Computed values

Formula; Space group; Functional; Cell volume V (12 atoms) [Å³]; Volume per atom [Å³]
CoIrGeSi3; Cm; DFT-PBEsol; 172.0; 14.33